DFT results

Crystal & Space group & Case & Functional & Remark & Result \\
\hline
α-Ta(110) deposited on orthorhombic calcium titanate (010), fit 4 & - & - & r2SCAN+rVV10 & - & shortest distance across 2.06 Å; interface dipole 0.921 eV \\
PdBi2SrO6 & R3, rhombohedral & - & DFT (r2SCAN) & - & mean electron effective mass 1.40 m_e \\
In2Cu2Ni2TiHf & P-4m2, tetragonal & neutral Ti on the Hf site, 32-atom cell & DFT (r2SCAN) & - & density of states within about 0.4 eV of the Fermi level 0.474 states/eV per atom \\
HfPbS3 & Pnma, orthorhombic & - & r2SCAN+SOC & - & undoped conductivity over relaxation time (a, 900 K) 0.00052 ×10¹⁸ per Ω m s; undoped conductivity over relaxation time (b, 900 K) 0.00074 ×10¹⁸ per Ω m s; undoped conductivity over relaxation time (c, 900 K) 5.5e-05 ×10¹⁸ per Ω m s \\
WSr3N4 & Pmn21, orthorhombic & La dopant on a Sr site, site 4b at 0.24 0.33 0.5, in the growth that favours it most & r2SCAN with HSE06 band edges & - & formation energy with Fermi level in mid gap -0.19 eV \\
bis(thiourea) cadmium thiocyanate & P-1, triclinic & - & r2SCAN+rVV10 & - & highest phonon frequency 3556 cm-1; highest longitudinal phonon frequency at gamma 3556 cm-1; mean phonon frequency 939 cm-1; Debye temperature of the mean phonon frequency 1801 K; widest phonon gap 1222 cm-1; zero point energy 174.6 meV/atom \\
BaCeAgS3 & Cmcm & - & r2SCAN+rVV10 & - & mean electron effective mass 1.00 m_e \\
RuSc2Mg3 & P4/mmm, tetragonal & Cd dopant on a Mg site (next to 12 Mg), 1 in 27 & DFT (r2SCAN) & - & density of states within about 0.4 eV of the Fermi level 0.416 states/eV per atom \\
C12H32CaO19 & C2, monoclinic & - & r2SCAN+rVV10 & - & energy above hull 148 meV/atom; cohesive energy 4.34 eV/atom; density 1.73 g/cm³ \\
Fe2HfSc & P4/mmm, tetragonal & - & DFT (r2SCAN) & - & resistivity times mean free path along worst axis 16.7 ×10⁻¹⁶ Ω m² \\
YFeC2 & Cc & - & DFT (r2SCAN) & metallic, and in good metals electrons carry most of the heat & bulk over shear modulus 1.66; longitudinal sound speed 7.17 km/s; transverse sound speed 4.14 km/s; mean sound speed 4.60 km/s; Debye temperature 593 K; minimum lattice thermal conductivity 1.6 W/(m K) \\
a-Si-N-C (36 at.% N and 25 at.% C, balance Si, density 3.017 g/cm³) & - & - & DFT (r2SCAN) & a learned potential made the glass & static dielectric constant 10.852 \\
Ag2SiS3 & P21/c, monoclinic & - & r2SCAN+rVV10 with independent particles and HSE06's gap, at 589 nm & - & birefringence at 589 nm, if that lies below the direct gap 0.063; refractive index at 589 nm, if that lies below the direct gap 2.56 \\
barium germanate & P-62m, hexagonal & - & DFT (r2SCAN) & - & field gradient Vzz (Ba) -7.87 ×10²¹ V/m²; field gradient's asymmetry (Ba) 0.15; quadrupole coupling size (Ba) 44.9 MHz; highest NQR line (Ba) 22.5 MHz; field gradient Vzz (Ge) -14.1 ×10²¹ V/m²; field gradient's asymmetry (Ge) 0.40 \\
Ca2Ni4AgP3 & P-4m2 & - & PET-OMat-S (machine-learned potential) & - & elastic constant C44 26.69 GPa; Poisson's ratio (Hill average) 0.370; longitudinal speed of sound in a polycrystal 5.248 km/s; transverse speed of sound in a polycrystal 2.382 km/s; elastic Debye temperature 321.9 K \\
Pd5Sr2Si3 & Ibam, orthorhombic & - & DFT (r2SCAN) & - & formation energy -0.74 eV/atom \\
InPu & P4/mmm, tetragonal & - & DFT (r2SCAN) & - & resistivity times mean free path along worst axis 44.5 ×10⁻¹⁶ Ω m² \\
CdAg2GeTe2Se2 & Fmm2, orthorhombic & - & r2SCAN+rVV10 & - & reflectance (450 nm) 30 %; reflectance (550 nm) 26 %; reflectance (633 nm) 28 %; reflectance (650 nm) 28 % \\
GaAl2BSb4 & Imm2 & - & PET-OMat-S (machine-learned potential) & - & formation energy 0.35 eV/atom \\
zinc tin arsenide & R3m, rhombohedral & - & r2SCAN+rVV10 & - & sunlight absorbed by an opaque piece 62 %; daylight through a 10 nm film 41 %; width of hyperbolic range 0.00 eV; mean interband ε2 from 800 to 2500 nm 4.3 \\
chalcopyrite InAlAs2 & I-42d & In vacancy & r2SCAN+rVV10 with HSE06 band edges & further charges may be stable & emission width at 300 K (electron capture at charge -1) 0.23 eV \\
SnBeAg2Se4 & I-4, tetragonal & - & DFT (r2SCAN) & - & shear modulus 17 GPa; Young's modulus 48 GPa \\
Sc2CaTe4 & P2/m, monoclinic & n-type carriers & r2SCAN+SOC & The undoped crystal's own electrons and holes change the coefficient by 10 μV/K or more up to 10¹⁸ per cm³ at 300 K, up to 10¹⁹ at 600 K and up to 10²⁰ at 900 K, and the second set's often at heavier doping and lower temperature too. Those values hang on the gap, and on giving electrons and holes the same relaxation time. r2SCAN usually makes a gap too narrow. HSE06 gives these bands a gap of 0.54 eV & Seebeck coefficient at 900 K (doping 1e+18 per cm³) -3 μV/K; Seebeck coefficient at 900 K (doping 1e+19 per cm³) -72 μV/K; Seebeck coefficient at 900 K (doping 1e+20 per cm³) -233 μV/K; Seebeck coefficient at 900 K (doping 1e+21 per cm³) -106 μV/K \\
NbBa2N3 & Cmce, orthorhombic & - & r2SCAN shifted to the HSE06 gap & - & refractive index at 589 nm (along a) 2.51; refractive index at 589 nm (along b) 2.62; refractive index at 589 nm (along c) 2.65 \\